According to PBEsol, cubic CuAl (space group Pm-3m, cubic) has a unit cell volume (2 atoms) of 26.03 Å³ and a volume per atom of 13.01 Å³.

According to PBEsol, triclinic ZnIn3PTe2Se2 (space group P1, triclinic) has a unit cell volume of 258.4 Å³, a number of formula units Z of 1 and a volume per atom of 28.72 Å³.

At the r2SCAN+rVV10 level, ScTeBr (space group Pmmn) shows a cell volume (6 atoms) of 181.7 Å³.

At the PBEsol level, chalcopyrite LiGaTe2 (remark: doubtful) shows a volume of the conventional unit cell of 471.7 Å³ and a number of atoms in the cell of 16.